An O-site vacancy in rhombohedral Ba2NdSbO6 (R-3, #148) was studied in DD-RSH-CAM (remark: further charges may be stable; 4f levels left out), where its (0/2+) level relative to the valence band maximum equals 3.91 eV and its (0/2+) level's depth below the conduction band minimum equals 3.23 eV. A H interstitial defect paired with an Y substitutional on Hf in ordered Hf0.5Zr0.5O2 (Pc, #7) (alloy in an ordered configuration) was studied in r²SCAN, where its (0/+) level relative to the valence band maximum equals -0.14 eV and its (2-/0) level relative to the valence band maximum equals 3.19 eV. Within DD-RSH-CAM, a F-site vacancy in orthorhombic KF·2H2O (Pmc21, #26) is found to have a (-/+) level relative to the valence band maximum of 9.00 eV and a (-/+) level's depth below the conduction band minimum of 2.60 eV. A S substitutional on O in triclinic Te3SeO8 (P-1, #2) (Wyckoff 2i, at 0.32 0.36 0.07 in direct coordinates) was studied in r2SCAN+rVV10 with HSE06 band edges (remark: further charges may be stable), where its (4-/2-) level relative to the valence band maximum equals 2.81 eV and its (4-/2-) level's depth below the conduction band minimum equals 1.16 eV. An In interstitial in corundum-type In2O3 (R-3c, #167) was studied in r2SCAN with HSE06 band edges (remark: further charges may be stable), where its (2+/3+) level relative to the valence band maximum equals 2.57 eV, its (2+/3+) level's depth below the conduction band minimum equals 0.17 eV, its (+/2+) level relative to the valence band maximum equals 2.66 eV, its (+/2+) level's depth below the conduction band minimum equals 0.07 eV, its (0/+) level relative to the valence band maximum equals 2.72 eV and its (0/+) level's depth below the conduction band minimum equals 0.02 eV. An O substitutional on P in orthorhombic MgCuP (Pnma, #62) was studied in r2SCAN with HSE06 band edges, where its (0/+) level relative to the valence band maximum equals 0.37 eV, its (0/+) level's depth below the conduction band minimum equals 0.12 eV, its (-/0) level relative to the valence band maximum equals 0.45 eV and its (-/0) level's depth below the conduction band minimum equals 0.04 eV. A Se-site vacancy in monoclinic Ba2P2Se6 (P21/c, #14) (4e (0.33, 0.52, 0.26)) was studied in r2SCAN+rVV10 with HSE06 band edges, where its (+/2+) level relative to the valence band maximum equals 0.06 eV, its (+/2+) level's depth below the conduction band minimum equals 3.07 eV, its (0/+) level relative to the valence band maximum equals 0.40 eV and its (0/+) level's depth below the conduction band minimum equals 2.73 eV. W on V's site in ε-Ag2V4O11 (C2/m) (site 4i at 0.15 0 0.15) was studied in HSE, where its (0/+) level relative to the valence band maximum equals 1.87 eV and its (0/+) level's depth below the conduction band minimum equals 0.03 eV. Within HSE, a Se substitutional on Si in amorphous Si33.33O66.67 (site-to-site average) (remark: this method failed its lab check; a learned potential made the glass; HSE06 spreads holes too much in silica) is found to have a (+/2+) level relative to the valence band maximum of 0.81 eV, a (+/2+) level's depth below the conduction band minimum of 6.68 eV, a (0/+) level relative to the valence band maximum of 1.40 eV, a (0/+) level's depth below the conduction band minimum of 6.09 eV, a (-/0) level relative to the valence band maximum of 5.60 eV and a (-/0) level's depth below the conduction band minimum of 1.89 eV. Within PBE0, Na on Ca's site next to a vacancy of F in CaF2 (Fm-3m) is found to have a (0/+) level relative to the valence band maximum of 1.12 eV, a (-/0) level relative to the valence band maximum of 8.72 eV and a (2-/-) level relative to the valence band maximum of 9.67 eV. Within HSE, a Cl substitutional on O in orthorhombic Mg2ZnO3 (Cmc21, #36) (Wyckoff position 4a (0, 0.33, 0.89)) is found to have a (0/+) level relative to the valence band maximum of 4.19 eV and a (0/+) level's depth below the conduction band minimum of 0.11 eV. Within DD-RSH-CAM, a H interstitial defect in perovskite CaTiO3 (Pnma, #62) (remark: By its imaginary polar vibration the perfect crystal would distort at 0 K, and these numbers are for the undistorted form) is found to have a (0/+) level relative to the valence band maximum of 4.94 eV and a (0/+) level's depth below the conduction band minimum of 0.00 eV. A H interstitial defect in monoclinic BaZnGaF7 (P21/c, #14) was studied in HSE, where its (-/+) level relative to the valence band maximum equals 5.65 eV and its (-/+) level's depth below the conduction band minimum equals 1.76 eV. Within r2SCAN with HSE06 band edges, a Ru substitutional on Ta in B-Ta2O5 (C2/c, #15) (remark: further charges may be stable) is found to have a (+/2+) level relative to the valence band maximum of 1.05 eV, a (+/2+) level's depth below the conduction band minimum of 3.64 eV, a (0/+) level relative to the valence band maximum of 1.35 eV, a (0/+) level's depth below the conduction band minimum of 3.34 eV, a (-/0) level relative to the valence band maximum of 2.61 eV and a (-/0) level's depth below the conduction band minimum of 2.09 eV. A Si-site vacancy paired with a Ga substitutional on Si in 4H-SiC (P63mc, #186) was studied in r²SCAN (remark: Ga_Si–v_Si(-4) may not be converged; Ga_Si–v_Si can rearrange into a lower defect), where its (4-/3-) level relative to the valence band maximum equals 2.69 eV. A Si substitutional on La paired with a Si substitutional on La in hexagonal La2O3 (P-3m1, #164) was studied in r²SCAN (remark: the host may rearrange around Si_La–Si_La(-2)), where its (2-/0) level relative to the valence band maximum equals 3.94 eV. Within DD-RSH-CAM, an O-site vacancy in tetragonal Hf3GeO8 (I-42m, #121) (Wyckoff 8i, at 0.21 0.21 0.41 in direct coordinates) is found to have a (0/2+) level relative to the valence band maximum of 3.85 eV and a (0/2+) level's depth below the conduction band minimum of 3.66 eV. A W-site vacancy in hexagonal Tb3WO6(BO3) (P63, #173) was studied in r2SCAN with HSE06 band edges (remark: further charges may be stable; 4f levels left out), where its (2-/-) level relative to the valence band maximum equals 2.08 eV, its (2-/-) level's depth below the conduction band minimum equals 2.78 eV, its (4-/2-) level relative to the valence band maximum equals 3.17 eV, its (4-/2-) level's depth below the conduction band minimum equals 1.69 eV, its (6-/4-) level relative to the valence band maximum equals 3.37 eV and its (6-/4-) level's depth below the conduction band minimum equals 1.49 eV. Within r2SCAN with HSE06 band edges, a Ni interstitial defect in beta-Ga2O3 (C2/m, #12) (remark: further charges may be stable) is found to have a (3+/4+) level relative to the valence band maximum of 0.77 eV, a (3+/4+) level's depth below the conduction band minimum of 3.41 eV, a (0/+) level relative to the valence band maximum of 3.43 eV and a (0/+) level's depth below the conduction band minimum of 0.75 eV. A Br substitutional on S in orthorhombic HfS3 (Cmcm, #63) (on the 4c site with fractional coordinates (0, 0.72, 0.25)) was studied in r2SCAN+rVV10 with HSE06 band edges, where its (-/+) level relative to the valence band maximum equals 1.28 eV, its (-/+) level's depth below the conduction band minimum equals 0.51 eV, its (3-/-) level relative to the valence band maximum equals 1.76 eV and its (3-/-) level's depth below the conduction band minimum equals 0.03 eV. Ag on the Ga site in orthorhombic AgGaS2 was studied in r2SCAN with HSE06 band edges, where its (2-/-) level relative to the valence band maximum equals 1.53 eV and its (2-/-) level's depth below the conduction band minimum equals 0.85 eV. Within r2SCAN with HSE06 band edges, a N substitutional on Se in defect chalcopyrite HgAl2Se4 (I-4, #82) (remark: further charges may be stable) is found to have a (-/0) level relative to the valence band maximum of 0.90 eV and a (-/0) level's depth below the conduction band minimum of 1.51 eV. B on Mg's site next to Ga on Mg's site in MgO (Fm-3m) was studied in r²SCAN (remark: B_Mg–Ga_Mg(-2) has rearranged away from the named sites), where its (2-/0) level relative to the valence band maximum equals 5.01 eV. A B-site vacancy in δ-BiB3O6 (Wyckoff position 4a (0.0, 0.82, 0.08)) was studied in r2SCAN with HSE06 band edges (remark: further charges may be stable), where its (+/3+) level relative to the valence band maximum equals 0.80 eV, its (+/3+) level's depth below the conduction band minimum equals 4.58 eV, its (0/+) level relative to the valence band maximum equals 1.33 eV, its (0/+) level's depth below the conduction band minimum equals 4.04 eV, its (-/0) level relative to the valence band maximum equals 1.36 eV and its (-/0) level's depth below the conduction band minimum equals 4.01 eV. Within r2SCAN with HSE06 band edges, a Li substitutional on Ca in orthorhombic Ba2CaF6 (Immm, #71) (remark: further charges may be stable) is found to have a (-/0) level relative to the valence band maximum of 2.67 eV and a (-/0) level's depth below the conduction band minimum of 5.99 eV. A F-site vacancy in rhombohedral BaSiF6 (R-3m, #166) was studied in r2SCAN with HSE06 band edges, where its (0/+) level relative to the valence band maximum equals 6.66 eV, its (0/+) level's depth below the conduction band minimum equals 3.50 eV, its (-/0) level relative to the valence band maximum equals 7.47 eV and its (-/0) level's depth below the conduction band minimum equals 2.69 eV. A Cl-site vacancy in monoclinic Mg(NH3)2Cl2 (C2/m, #12) was studied in r2SCAN+rVV10 with HSE06 band edges (remark: The perfect crystal gains by a distortion that a defect or a carrier set off in another calculation, so it is probably unstable at 0 K, and these numbers are for the undistorted form), where its (0/+) level relative to the valence band maximum equals 4.69 eV, its (0/+) level's depth below the conduction band minimum equals 1.68 eV, its (-/0) level relative to the valence band maximum equals 5.57 eV and its (-/0) level's depth below the conduction band minimum equals 0.80 eV. An O interstitial in orthorhombic Bi2GeO5 (Cmc21, #36) was studied in r2SCAN with HSE06 band edges (remark: further charges may be stable), where its (0/2+) level relative to the valence band maximum equals 0.74 eV, its (0/2+) level's depth below the conduction band minimum equals 3.02 eV, its (2-/0) level relative to the valence band maximum equals 1.32 eV and its (2-/0) level's depth below the conduction band minimum equals 2.44 eV. A Cu interstitial defect in orthorhombic Cs(NH3)NH2 (Pnma, #62) was studied in HSE, where its (-/+) level relative to the valence band maximum equals 3.70 eV. Within HSE, Al on Ge's site in α-GeSe (Pnma) is found to have a (0/+) level relative to the valence band maximum of 0.61 eV and a (0/+) level's depth below the conduction band minimum of 0.75 eV. A Mo interstitial defect in α-Ge was studied in r2SCAN with HSE06 band edges, where its (0/+) level relative to the valence band maximum equals 0.35 eV and its (0/+) level's depth below the conduction band minimum equals 0.42 eV. Within r2SCAN+rVV10 with HSE06 band edges, a Li substitutional on Zn in orthorhombic Ba2ZnSb2 (Ibam, #72) is found to have a (-/0) level relative to the valence band maximum of 0.02 eV and a (-/0) level's depth below the conduction band minimum of 0.78 eV.